Formula	Symmetry	Functional	Result
rhombohedral FeAlF6	R-3	r²SCAN+U	energy above hull 13 meV/atom; density 3.51 g/cm³
triclinic C24H24FeN6O2Se2	P-1	r²SCAN+rVV10	energy above hull 230 meV/atom; cohesive energy 4.91 eV/atom; density 1.75 g/cm³